## ZnO (F$\bar{4}$3m, No. 216)
Tersoff (force field) results
cell volume V (Z = 4): 94.33 Å³

## Zr$_{2}$SiN$_{4}$ (Imma, No. 74)
MACE-MPA-0 (machine-learned potential) results
unit-cell volume (Z = 4): 335.8 Å³

## ScPt$_{2}$Be (Pnma, No. 62)
DFT (PBE) results
unit cell volume: 237.3 Å³
number of atoms in the cell: 16

## Ba$_{4}$NaAgLi$_{2}$Te$_{4}$F$_{4}$ (I$\bar{4}$2m, No. 121)
PET-MAD-S 1.6 (machine-learned potential) results
conventional cell volume: 818.3 Å³
number of formula units Z: 2
volume per atom: 25.57 Å³

## Sr4SiIBr3 (P-43m)
PET-OMat-S (machine-learned potential) results
unit cell volume (9 atoms): 396.1 Å³
volume per atom: 44.01 Å³

## half-Heusler LuPdSb
r2SCAN+rVV10 results
cell volume (12 atoms): 269.0 Å³

## Sc$_{2}$FePd (P4/mmm, No. 123)
r2SCAN meta-GGA results
unit cell volume: 65.02 Å³
number of formula units Z: 1
volume per atom: 16.26 Å³

## Mn$_{3}$Pd$_{2}$Zn (C2/m, No. 12)
r2SCAN meta-GGA results
volume of the conventional unit cell: 178.4 Å³
number of atoms in the cell: 12

## NaMnCrCl6 (P-31c)
r2SCAN+U results
conventional cell volume (Z = 2): 421.9 Å³

## SO2 (Aea2)
r2SCAN+rVV10 results
unit cell volume (12 atoms): 203.5 Å³

## HfTi$_{3}$CrC$_{5}$ (R3m, No. 160)
SCAN+rVV10 results
unit cell volume (hexagonal axes): 303.4 Å³
number of atoms in the cell: 30

## ReNi$_{4}$ (I4/m, No. 87)
HSE06 hybrid DFT results
unit-cell volume: 110.7 Å³
number of atoms in the cell: 10
volume per atom: 11.07 Å³

## La$_{3}$BiAs$_{2}$ (Immm, No. 71)
r2SCAN meta-GGA results
volume of the unit cell (12 atoms): 385.4 Å³
volume per atom: 32.12 Å³

## collapsed tetragonal CaFe2As2 (I4/mmm)
WC results
unit cell volume (10 atoms): 159.9 Å³

## KFe2Se3 (Cmcm)
r2SCAN meta-GGA results
unit cell volume (Z = 4): 625.4 Å³
volume per atom: 26.06 Å³

## BaLaCoO$_{4}$ (P2$_{1}$2$_{1}$2$_{1}$, No. 19)
r2SCAN+U results
volume of the unit cell: 423.9 Å³
number of atoms in the cell: 28

## CsMgBeI$_{5}$ (P1, No. 1)
r2SCAN meta-GGA results
unit-cell volume (8 atoms): 342.7 Å³
volume per atom: 42.84 Å³

## In$_{2}$TaCl$_{6}$ (I4/mmm, No. 139)
r2SCAN+rVV10 results
cell volume V: 473.9 Å³
number of atoms in the cell: 18

## ThGeI6 (P-31m)
r2SCAN+rVV10 results
conventional cell volume: 346.3 Å³
number of atoms in the cell: 8

## ScInN$_{2}$ (P$\bar{3}$m1, No. 164)
DFT (PBE) results
volume of the unit cell: 146.2 Å³
number of formula units Z: 3
volume per atom: 12.18 Å³

## Li$_{2}$RhAl (F$\bar{4}$3m, No. 216)
DFT (PBEsol) results
cell volume (Z = 4): 212.3 Å³

## Ni4Cu5Ru3 (P3m1)
HSE06 hybrid DFT results
unit-cell volume (12 atoms): 147.3 Å³

## Zr5Pt3 (P63/mcm)
DFT (PBE) results
volume of the unit cell: 321.1 Å³
number of atoms in the cell: 16

## rock-salt CaTe (Fm$\bar{3}$m, No. 225)
OFR2 results
unit cell volume: 250.1 Å³
number of atoms in the cell: 8